{"formula": "Y2Ni7", "sg": "R-3m", "xc": "r2SCAN, Reuss's bound at 300 K", "r2SCAN Reuss-averaged bulk modulus at 300 K [GPa]": 142.6}